DFT results

Crystal  Space group  Method  Result
V2ScO6  Cm, No. 8  r2SCAN+U  unit cell volume 240.5 Å³; number of formula units Z 2
Heusler AlZrCu2  -  DFT (r2SCAN)  unit cell volume (16 atoms) 238.7 Å³; volume per atom 14.92 Å³
Al3CuCo  P3m1, No. 156  DFT-LDA  unit cell volume 66.94 Å³; number of atoms in the cell 5
TaCo3  Pmmn  DFT (r2SCAN)  unit cell volume 97.83 Å³; number of atoms in the cell 8
SmPd2Al3  P6/mmm  BEEF-vdW  unit cell volume (Z = 1) 109.6 Å³
TiBiSrO3F3  Pc, No. 7  r2SCAN+rVV10  unit cell volume 232.4 Å³; number of atoms in the cell 18
Mg3Ni2Rh  P4/mmm, No. 123  TM  unit cell volume (Z = 1) 83.52 Å³; volume per atom 13.92 Å³
In3Bi2O4F7  P2/c, No. 13  r2SCAN+rVV10  unit cell volume 408.3 Å³; number of atoms in the cell 32